First-principles data

AlGaZn₃Se₆ [R3, No. 146], Al monovacancy (V_Al) | DFT-HSE06 | (2−/3−) charge transition level above the VBM: 1.56 eV | (2−/3−) charge transition level below the CBM: 1.02 eV
F-43m GaAs(110) on Fm-3m CrN(100) | r²SCAN+rVV10 | work of separation per unit area: 0.72 J/m2 | shortest film–substrate distance: 2.54 Å | interfacial dipole shift: 0.54 eV